formula; symmetry; method; electron mobility μe (full matrix elements) [cm² V⁻¹ s⁻¹]
K2PdO2; Immm; full matrix elements in PBEsol, on HSE06's bands; 2